{"formula": "RhPdIn2", "sg": "Fm-3m", "xc": "DFT-LDA", "conventional cell volume [Å³]": 262.5, "number of formula units Z": 4}
{"formula": "α-magnesium bismuthide", "sg": "P-3m1", "xc": "GGA-PBE", "unit cell volume [Å³]": 143.7, "number of atoms in the cell": 5}